DFT results

Sr3LaBi4Cu2O12 (space group P1, triclinic) was studied in r2SCAN+U+rVV10, where its O 2p partial density of states at the Fermi level per eV per O atom equals 0.039.

LaAuCd2 (space group Cmcm, orthorhombic) was studied in DFT (r2SCAN), where its La 5d partial density of states at the Fermi level per eV per La atom equals 1.00, its La 4f partial density of states at the Fermi level per eV per La atom equals 0.12, its Au 5d partial density of states at the Fermi level per eV per Au atom equals 0.042 and its Cd 4d partial density of states at the Fermi level per eV per Cd atom equals 0.009.

Within DFT (r2SCAN), BaGe (space group I41/amd) is found to have a Ba 5d partial density of states at the Fermi level per eV per Ba atom of 0.16, a Ge 4s partial density of states at the Fermi level per eV per Ge atom of 0.034 and a Ge 4p partial density of states at the Fermi level per eV per Ge atom of 0.21.

Y3BS2 (space group Fddd, orthorhombic) was studied in DFT (r2SCAN), where its Y 4d partial density of states at the Fermi level per eV per Y atom equals 0.18, its B 2p partial density of states at the Fermi level per eV per B atom equals 0.50 and its S 3p partial density of states at the Fermi level per eV per S atom equals 0.028.

BaPt5Ga3 (space group Cmcm) was studied in DFT (r2SCAN), where its Ba 5d partial density of states at the Fermi level per eV per Ba atom equals 0.30, its Pt 5d partial density of states at the Fermi level per eV per Pt atom equals 0.25, its Ga 4s partial density of states at the Fermi level per eV per Ga atom equals 0.057 and its Ga 4p partial density of states at the Fermi level per eV per Ga atom equals 0.32.

IrGaGe (space group F-43m, cubic) was studied in DFT (r2SCAN), where its Ir 5d partial density of states at the Fermi level per eV per Ir atom equals 0.63, its Ga 4s partial density of states at the Fermi level per eV per Ga atom equals 0.081, its Ga 4p partial density of states at the Fermi level per eV per Ga atom equals 0.33, its Ge 4s partial density of states at the Fermi level per eV per Ge atom equals 0.11 and its Ge 4p partial density of states at the Fermi level per eV per Ge atom equals 0.41.

MnCoAs (space group Pnma, orthorhombic) was studied in DFT (r2SCAN), where its Mn 3d partial density of states at the Fermi level per eV per Mn atom equals 0.22, its Co 3d partial density of states at the Fermi level per eV per Co atom equals 0.41, its As 4s partial density of states at the Fermi level per eV per As atom equals 0.014 and its As 4p partial density of states at the Fermi level per eV per As atom equals 0.077.

Ba2GeSe (space group Cmcm, orthorhombic) was studied in r2SCAN+rVV10, where its Ba 5d partial density of states at the Fermi level per eV per Ba atom equals 0.32, its Ge 4s partial density of states at the Fermi level per eV per Ge atom equals 0.018, its Ge 4p partial density of states at the Fermi level per eV per Ge atom equals 0.13 and its Se 4p partial density of states at the Fermi level per eV per Se atom equals 0.013.

Within DFT (r2SCAN), Y3CrB7 (space group Cmcm, orthorhombic) is found to have an Y 4d partial density of states at the Fermi level per eV per Y atom of 0.32, a Cr 3d partial density of states at the Fermi level per eV per Cr atom of 0.39 and a B 2p partial density of states at the Fermi level per eV per B atom of 0.079.

ScZrIr (space group Pnma) was studied in DFT (r2SCAN), where its Sc 3d partial density of states at the Fermi level per eV per Sc atom equals 0.85, its Zr 4d partial density of states at the Fermi level per eV per Zr atom equals 0.95 and its Ir 5d partial density of states at the Fermi level per eV per Ir atom equals 0.23.

Within r2SCAN+rVV10, Ca3In5Br12 (space group P-62m, hexagonal) is found to have a Ca 3d partial density of states at the Fermi level per eV per Ca atom of 0.024, an In 5s partial density of states at the Fermi level per eV per In atom of 0.39, an In 5p partial density of states at the Fermi level per eV per In atom of 0.027 and a Br 4p partial density of states at the Fermi level per eV per Br atom of 0.13.

Within DFT (r2SCAN), Ni8Rh (space group I4/mmm, tetragonal) is found to have a Ni 3d partial density of states at the Fermi level per eV per Ni atom of 0.99 and a Rh 4d partial density of states at the Fermi level per eV per Rh atom of 0.92.

Ca2Cu4ZnGa3 (space group P-4m2, tetragonal) was studied in DFT (r2SCAN), where its Ca 3d partial density of states at the Fermi level per eV per Ca atom equals 0.51, its Cu 3d partial density of states at the Fermi level per eV per Cu atom equals 0.12, its Zn 3d partial density of states at the Fermi level per eV per Zn atom equals 0.010, its Ga 4s partial density of states at the Fermi level per eV per Ga atom equals 0.054 and its Ga 4p partial density of states at the Fermi level per eV per Ga atom equals 0.68.

Pd14AlSn (space group P4/mmm, tetragonal) was studied in DFT (r2SCAN), where its Pd 4d partial density of states at the Fermi level per eV per Pd atom equals 0.89, its Al 3p partial density of states at the Fermi level per eV per Al atom equals 0.18, its Sn 5s partial density of states at the Fermi level per eV per Sn atom equals 0.076 and its Sn 5p partial density of states at the Fermi level per eV per Sn atom equals 0.24.

Pd2InGa2 (space group P-3m1, trigonal) was studied in DFT (r2SCAN), where its Pd 4d partial density of states at the Fermi level per eV per Pd atom equals 0.17, its In 5s partial density of states at the Fermi level per eV per In atom equals 0.076, its In 5p partial density of states at the Fermi level per eV per In atom equals 0.25, its Ga 4s partial density of states at the Fermi level per eV per Ga atom equals 0.088 and its Ga 4p partial density of states at the Fermi level per eV per Ga atom equals 0.23.

Within DFT (r2SCAN), BaSrAuZn (space group F-43m, cubic) is found to have a Ba 5d partial density of states at the Fermi level per eV per Ba atom of 1.02, a Sr 4d partial density of states at the Fermi level per eV per Sr atom of 1.00, an Au 5d partial density of states at the Fermi level per eV per Au atom of 0.078 and a Zn 3d partial density of states at the Fermi level per eV per Zn atom of 0.006.

Within DFT (r2SCAN), RuRhCuSi (space group F-43m, cubic) is found to have a Ru 4d partial density of states at the Fermi level per eV per Ru atom of 1.94, a Rh 4d partial density of states at the Fermi level per eV per Rh atom of 0.98, a Cu 3d partial density of states at the Fermi level per eV per Cu atom of 0.73 and a Si 3p partial density of states at the Fermi level per eV per Si atom of 0.13.

Sc3MoRu4 (space group P4/mmm, tetragonal) was studied in DFT (r2SCAN), where its Sc 3d partial density of states at the Fermi level per eV per Sc atom equals 0.25, its Mo 4d partial density of states at the Fermi level per eV per Mo atom equals 0.68 and its Ru 4d partial density of states at the Fermi level per eV per Ru atom equals 0.31.

Ca2Ni4ZnSn3 (space group P-4m2, tetragonal) was studied in DFT (r2SCAN), where its Ca 3d partial density of states at the Fermi level per eV per Ca atom equals 0.40, its Ni 3d partial density of states at the Fermi level per eV per Ni atom equals 0.64, its Zn 3d partial density of states at the Fermi level per eV per Zn atom equals 0.010, its Sn 5s partial density of states at the Fermi level per eV per Sn atom equals 0.045 and its Sn 5p partial density of states at the Fermi level per eV per Sn atom equals 0.57.

PdZn2In (space group P6_3/mmc, hexagonal) was studied in DFT (r2SCAN), where its Pd 4d partial density of states at the Fermi level per eV per Pd atom equals 0.13, its Zn 3d partial density of states at the Fermi level per eV per Zn atom equals 0.006, its In 5s partial density of states at the Fermi level per eV per In atom equals 0.056 and its In 5p partial density of states at the Fermi level per eV per In atom equals 0.44.

Ti2Fe3Al (space group P6_3/mmc, hexagonal) was studied in DFT (r2SCAN), where its Ti 3d partial density of states at the Fermi level per eV per Ti atom equals 0.52, its Fe 3d partial density of states at the Fermi level per eV per Fe atom equals 0.32 and its Al 3p partial density of states at the Fermi level per eV per Al atom equals 0.33.

Within DFT (r2SCAN), La5Cu2 (space group C2/c, monoclinic) is found to have a La 5d partial density of states at the Fermi level per eV per La atom of 1.06, a La 4f partial density of states at the Fermi level per eV per La atom of 0.11 and a Cu 3d partial density of states at the Fermi level per eV per Cu atom of 0.090.

Within DFT (r2SCAN), Ti10C9 (space group C2/c, monoclinic) is found to have a Ti 3d partial density of states at the Fermi level per eV per Ti atom of 0.38 and a C 2p partial density of states at the Fermi level per eV per C atom of 0.083.

Within DFT (r2SCAN), filled skutterudite PrFe4Sb12 is found to have a Pr 5d partial density of states at the Fermi level per eV per Pr atom of 0.33, a Fe 3d partial density of states at the Fermi level per eV per Fe atom of 0.46, a Sb 5s partial density of states at the Fermi level per eV per Sb atom of 0.012 and a Sb 5p partial density of states at the Fermi level per eV per Sb atom of 0.093.

Within DFT (r2SCAN), Y2NiRh (space group P4/mmm, tetragonal) is found to have an Y 4d partial density of states at the Fermi level per eV per Y atom of 0.44, a Ni 3d partial density of states at the Fermi level per eV per Ni atom of 0.51 and a Rh 4d partial density of states at the Fermi level per eV per Rh atom of 0.38.

La8CuAl2 (space group C2/m, monoclinic) was studied in DFT (r2SCAN), where its La 5d partial density of states at the Fermi level per eV per La atom equals 0.83, its La 4f partial density of states at the Fermi level per eV per La atom equals 0.10, its Cu 3d partial density of states at the Fermi level per eV per Cu atom equals 0.094 and its Al 3p partial density of states at the Fermi level per eV per Al atom equals 0.25.

Within DFT (r2SCAN), Y2Cu4AgGa3 (space group P-4m2, tetragonal) is found to have an Y 4d partial density of states at the Fermi level per eV per Y atom of 1.00, a Cu 3d partial density of states at the Fermi level per eV per Cu atom of 0.14, an Ag 4d partial density of states at the Fermi level per eV per Ag atom of 0.080, a Ga 4s partial density of states at the Fermi level per eV per Ga atom of 0.041 and a Ga 4p partial density of states at the Fermi level per eV per Ga atom of 0.66.

Ta3Pd2 (space group I4/mmm, tetragonal) was studied in DFT (r2SCAN), where its Ta 5d partial density of states at the Fermi level per eV per Ta atom equals 0.74 and its Pd 4d partial density of states at the Fermi level per eV per Pd atom equals 0.22.

CaAlGe (space group P63/mmc) was studied in DFT (r2SCAN), where its Ca 3d partial density of states at the Fermi level per eV per Ca atom equals 0.28, its Al 3p partial density of states at the Fermi level per eV per Al atom equals 0.14, its Ge 4s partial density of states at the Fermi level per eV per Ge atom equals 0.019 and its Ge 4p partial density of states at the Fermi level per eV per Ge atom equals 0.084.

Zr2Ti2In (space group I4/mmm, tetragonal) was studied in DFT (r2SCAN), where its Zr 4d partial density of states at the Fermi level per eV per Zr atom equals 0.98, its Ti 3d partial density of states at the Fermi level per eV per Ti atom equals 1.11, its In 5s partial density of states at the Fermi level per eV per In atom equals 0.083 and its In 5p partial density of states at the Fermi level per eV per In atom equals 0.30.

SrCa3Au (space group P21/m) was studied in DFT (r2SCAN), where its Sr 4d partial density of states at the Fermi level per eV per Sr atom equals 0.84, its Ca 3d partial density of states at the Fermi level per eV per Ca atom equals 0.54 and its Au 5d partial density of states at the Fermi level per eV per Au atom equals 0.029.

Within DFT (r2SCAN), Ti2RuGa2 (space group P4/mbm, tetragonal) is found to have a Ti 3d partial density of states at the Fermi level per eV per Ti atom of 0.28, a Ru 4d partial density of states at the Fermi level per eV per Ru atom of 0.22, a Ga 4s partial density of states at the Fermi level per eV per Ga atom of 0.004 and a Ga 4p partial density of states at the Fermi level per eV per Ga atom of 0.039.